Computed values

compound; space group; system; theory; remark; result; expt.
GaAsO4; Cmmm; -; r²SCAN; -; bulk modulus 218 GPa; -
monoclinic C6H8As2; No. 14; at 4 GPa; HISS+SOC; -; computed band gap 1.79 eV; -
monoclinic Au1 Sn1 Sr1; No. 12; -; r²SCAN; -; "unscreened plasma energy of free electrons 3.82 eV; least unscreened plasma energy over polarisations 3.02 eV; lowest plasmon 11.59 eV; sunlight absorbed by an opaque piece 47 %; daylight through a 10 nm film 23 %; width of hyperbolic range 0.00 eV"; -
hexagonal Ca1 Cu1 Sb1; No. 194; missing calcium atom; r2SCAN with HSE06 band edges; -; "transition level above valence band (0/-1) 0.01 eV; transition level below conduction band (0/-1) 0.29 eV; transition level above valence band (-1/-2) 0.02 eV; transition level below conduction band (-1/-2) 0.27 eV"; -
Pd8NiPt3; P1; -; r²SCAN; doubtful: the cell and its end members may not have kept one structure; energy of mixing from Pd2Ni and Pd2Pt in the C2/m structure 22.91 meV/atom; -
FeOCl-type ZrNBr; -; at 300 K; r2SCAN+rVV10; -; "frequency below which heat is carried (50%) 93 cm-1; frequency below which heat is carried (90%) 483 cm-1"; -
tetragonal Mo1 Ni1 Ti2; No. 123; -; r²SCAN; -; "field gradient Vzz (Ti) 1.87 ×10²¹ V/m²; field gradient's asymmetry (Ti) 0.00; quadrupole coupling size (Ti) 11.2 MHz; highest NQR line (Ti) 2.39 MHz; field gradient Vzz (Mo) 6.04 ×10²¹ V/m²; field gradient's asymmetry (Mo) 0.00"; -
Al4 Au1 Ba2 Pt1; -; (010)-oriented slab, about 8 Å thick (on the ordered crystal's own axes), with Sn for the outermost Al; PBEsol; -; work function 3.80 eV; -
BaIrGa6; P4/mmm; -; r²SCAN; -; formation energy -0.48 eV/atom; -
Sc2Pt2Si; C2/c; -; r²SCAN; -; "electrons per atom (filled shells, Sc 3d) 1.8; band centre from the Fermi level (filled shells, Sc 3d) -2.48 eV; electrons per atom (filled shells, Pt 5d) 9.0; band centre from the Fermi level (filled shells, Pt 5d) -4.09 eV; electrons per atom (filled shells, Si 3p) 3.2; band centre from the Fermi level (filled shells, Si 3p) -3.66 eV"; -
monoclinic Ca2 O6 Pb1 Pt1; No. 14; -; r²SCAN; -; "electrons per atom (filled shells, O 2p) 5.0; band centre from the valence band top (filled shells, O 2p) -2.99 eV"; -
monoclinic Bi3 Ca8 Sb3; No. 5; -; r2SCAN+rVV10; metallic, and in good metals electrons carry most of the heat; "bulk over shear modulus 2.08; longitudinal sound speed 3.63 km/s; transverse sound speed 1.97 km/s; mean sound speed 2.19 km/s; Debye temperature 209 K; minimum lattice thermal conductivity 0.43 W/(m K)"; -
monoclinic Ca2 Sc3 Se6; No. 12; -; PBEsol; -; volume 23.5 Å³/atom; -
MgZn2Te3; P31m; -; r²SCAN; -; volume 30.3 Å³/atom; -
Ca2V2O7; C2/m; holes; r2SCAN with spin–orbit coupling; -; "highest power factor over relaxation time (300 K) 14 ×10¹⁰ W/(m K² s); highest power factor over relaxation time (600 K) 19 ×10¹⁰ W/(m K² s); highest power factor over relaxation time (900 K) 19 ×10¹⁰ W/(m K² s)"; -
triclinic Br2 Se2 U1; No. 2; -; r2SCAN+rVV10; -; distance to the next valence band of its spin 0.00 eV; -
monoclinic Cu1 Ir1 O5 Sr1; No. 15; -; r²SCAN; -; "sizes of spin moments (with spin-orbit coupling, Cu) 0.50 μB; sizes of spin moments (with spin-orbit coupling, Ir) 0.76 μB"; -
Cu2CdGeTeS3; Cm; Sb on Ge's site; r2SCAN with HSE06 band edges; -; emission width at 300 K (hole capture at charge 0) 0.24 eV; -
Hg2ReO5; P-1; -; r2SCAN+rVV10; -; "nearest neighbours (Re–O) 1.72 Å; nearest neighbours (Hg–O) 2.03 Å"; -
hexagonal Cs3 I9 Mo2; No. 194; -; r2SCAN+U+rVV10 and HSE06; -; "strongest infrared line 201 cm-1; strongest infrared line's intensity 232 km/mol; total infrared intensity 583 km/mol; highest polar longitudinal frequency 207 cm-1"; -
trigonal Ba1 Fe1 O8 S2; No. 164; +1.5% uniaxial strain along [0001], other dimensions held; HSE06; -; computed band gap 3.85 eV; -
hexagonal C1 Fe3; No. 182; -1.5% biaxial strain in the (0001) plane; MS0; -; net magnetic moment 1.59 μB/atom; unstrained C1 Fe3 (cementite, Pnma): saturation moment per atom = 1.2 μB (291 K, average per Fe atom at 18 C)
trigonal As1 Co1 Ge1 Pt1; No. 156; -; r²SCAN; -; states at Fermi level with spin-orbit coupling 0.47 per eV per atom; -
tetragonal Se4 Sn1 Y5; No. 87; -; r2SCAN+rVV10; -; "field gradient Vzz (Sn) 2.08 ×10²¹ V/m²; field gradient's asymmetry (Sn) 0.00; field gradient Vzz (Se) -1.39 ×10²¹ V/m²; field gradient's asymmetry (Se) 0.44"; -